Simulation summary

* AsNaO6Te (space group P-31c, trigonal): r2SCAN shifted to the HSE06 gap index of refraction at 589 nm for light polarized perpendicular to the c-axis 1.85, c-axis refractive index at 589 nm 1.74
* BaCeAcN3 (barium cerium actinium nitride) (space group P21/m, monoclinic): r2SCAN shifted to the HSE06 gap refractive index for 589 nm light polarised parallel to the b-axis 3.20, n(589 nm) at 16° from the a axis 3.23, refractive index (589 nm, 28° from c) 3.36